DFT results

At the r²SCAN+U shifted to the HSE06 gap level, CaV2HP3O12 in #14 shows a refractive index extrapolated to infinite wavelength of 1.76, a high-frequency dielectric constant of 3.10, a refractive index at 589 nm of 1.79, an optical anisotropy Δn in the long-wavelength limit of 0.065, a Δn at 589 nm of 0.081 and an Abbe coefficient of 23.
According to PBEsol, rutile SnO2 in #136 (-2.4% equibiaxial strain in (100)) has a lowest optical-branch frequency at the BZ center (negative for an imaginary mode) of 110.1 1/cm.
According to r2SCAN, Ti2Pu2O5Se2 in #139 has a saturation magnetisation μ_0M_s of 0.66 T and a spin polarization P at the Fermi energy of 94 %.
According to r2SCAN, Ag8SeS2 in #12 has a DOS at the Fermi level of 0.14 per eV per atom.